Q: What does HSE06 give for LuAlO3 (LuAP) (P63/mmc, #194)?
A: The E_form is -3.27 eV/atom.

Q: What does PBE give for SnSi5C6 (Cm, #8) (+2.4% (001) biaxial strain)?
A: The electron band mass is 0.44 m0.

Task: estimate the PBEsol, at 300 K with vibrations result for Rh3Pb3Sn4 (Im-3m, #229).
Answer: V(300 K) from PBEsol including phonons 21.89 Å^3/atom

Q: What does rev-vdW-DF2 give for In2PBr (R3m, #160)?
A: The calculated smallest direct gap is 1.171 eV.

When Eu2O3 (Ia-3) is measured, the band gap is 4.5 eV.
Q: What does r2SCAN give for Eu2O3 (R-3c)?
A: The calculated bandgap is 0.11 eV.

Q: What does r2SCAN give for kesterite Ag2ZnGeS4 (I-4)?
A: The average effective mass of the heavier carrier is 1.11 m0.

Task: estimate the vdW-DF result for the (111) surface of Ag3Zn (Pm-3m) (4.6 Å film).
Answer: surface energy per unit area 0.77 J m⁻²

Q: What does LDA give for GaAlP2 (I-42d) (remark: doubtful: it includes the strain energy of another functional's geometry)?
A: The E_form is -0.50 eV/atom.

Task: estimate the r2SCAN result for NaLuHg2F6 (Cmcm, #63).
Answer: ρ 7.55 g cm⁻³, decomposition energy (negative if stable) 42 meV per atom and crystal binding energy relative to isolated atoms 4.03 eV/atom

Q: What does HSE06 give for K3RhF6 (Fm-3m, #225)?
A: The calculated Eg^dir is 4.75 eV.

Task: estimate the r²SCAN+U result for Mn2(CO3)(SeO3) (Pc, #7).
Answer: net spin moment 0.00 μB/atom

Q: What does HSE06 give for RbLuHfO4 (P21/m, #11)?
A: The calculated Eg^dir is 5.33 eV, the ρ is 6.61 g cm⁻³ and the decomposition energy (negative if stable) is 14 meV per atom.

Task: estimate the r²SCAN+rVV10 result for Ra7SrO8 (P4/mmm).
Answer: ρ 8.33 g cm⁻³, decomposition energy (negative if stable) 31 meV per atom and crystal binding energy relative to isolated atoms 4.91 eV/atom

Q: What does r2SCAN give for NaCa4(BO3)3 (Pm)?
A: The static k value is 13.3.

Task: estimate the PBEsol result for TaAlN2 (P3m1, #156).
Answer: Debye temperature from elastic constants 437.0 K

Q: What does r²SCAN+rVV10 give for 211 MAX phase Lu2SnC?
A: The current spin polarization (I_maj − I_min)/(I_maj + I_min) is 0.0 %, the RMS Fermi velocity vF,rms is 7.41 10⁵ m/s, the minimum plasma frequency over all directions is 1.29 eV, the resistivity × mean free path (ρλ) is 21.4 10⁻¹⁶ Ω m², the resistivity times electron mean free path along the axis where the product is smallest is 14.9 10⁻¹⁶ Ω m² and the ρλ figure of merit along the least favorable axis is 175.9 10⁻¹⁶ Ω m².